| formula | symmetry | method | average volume per atom [A^3/atom] |
|---|---|---|---|
| Tl2SeBr6 | I4/m | GGA-PBEsol | 30 |